Crystal & Symmetry & System & Theory & Remark & Result & expt. \\
\hline
BaTe & P6$_{3}$/mmc, #194 & hole trapped by its own lattice distortion & r2SCAN+rVV10 & no self-trapped carrier was found & trapping energy 0.00 eV & - \\
Y$_{2}$Cr$_{2}$C$_{3}$ & C2/m, #12 & - & r2SCAN & - & net magnetic moment 0.00 μB/atom & - \\
KCr$_{5}$Se$_{8}$ & C2/m, #12 & - & r2SCAN & - & elastic constant (C44) 30.7 GPa; elastic constant (C55) 26.2 GPa; elastic constant (C66) 33.2 GPa; elastic constant (C15) 5.1 GPa; elastic constant (C25) 4.9 GPa; elastic constant (C35) 11.2 GPa & - \\
YRuRh & Imma, #74 & - & r2SCAN & - & colour CIELAB (L*) 85; colour CIELAB (a*) 0.00; colour CIELAB (b*) 3; colour CIELAB (C*) 3 & - \\
HfMoMn & Imma, #74 & - & r2SCAN & - & mean spins with what they induce (Mn) 1.56 μB & - \\
Ba(OH)Br & Pnma, #62 & Br vacancy (VBr) & HSE06 & - & transition level above valence band (+1/0) 4.62 eV; transition level below conduction band (+1/0) 1.13 eV; transition level above valence band (0/-1) 5.39 eV; transition level below conduction band (0/-1) 0.36 eV & - \\
defect stannite ZnGa2Se4 & I-42m & - & r2SCAN & - & vibrational free energy (50 K) 29 meV/atom; vibrational free energy (100 K) 24 meV/atom; vibrational free energy (200 K) 4 meV/atom; vibrational free energy (298 K) -28 meV/atom; vibrational free energy (600 K) -168 meV/atom; vibrational free energy (1000 K) -414 meV/atom & - \\
NaLi$_{2}$CrO$_{4}$(100) slab & I$\bar{4}$2m, #121 & 5.0 Å film & r2SCAN & - & mean distance to the nearest neighbour 1.843 Å; distance between the film's outermost nuclei 4.161 Å; shortest distance between two atoms 1.663 Å & - \\
Ba$_{2}$IrPtSn$_{4}$ & Amm2, #38 & - & r2SCAN & - & electrons per atom (filled shells, Ba 5p) 6.0; band centre from the Fermi level (filled shells, Ba 5p) -13.95 eV; electrons per atom (filled shells, Ir 5d) 8.3; band centre from the Fermi level (filled shells, Ir 5d) -2.42 eV; electrons per atom (filled shells, Pt 5d) 9.1; band centre from the Fermi level (filled shells, Pt 5d) -3.47 eV & - \\
L12-ordered Mn$_{3}$Ir & - & - & r2SCAN & - & density 10.63 g/cm³; energy above competing phases -57 meV/atom; cohesive energy 4.56 eV/atom; states at Fermi level 0.37 per eV per atom & density 11070 kg/m³ (L12 (AuCu3 type)) \\
AgCuPtO$_{4}$ & Imma, #74 & - & r2SCAN+U & - & nearest neighbours (Cu–O) 1.95 Å; nearest neighbours (Pt–O) 2.00 Å; nearest neighbours (Ag–O) 2.22 Å & - \\
Pb$_{3}$Hf$_{2}$O$_{7}$ & I4/mmm, #139 & on the lattice of Ba3Hf2O7 & r2SCAN & - & lowest optical phonon at the zone centre (negative if imaginary) -120.4 cm⁻¹ & - \\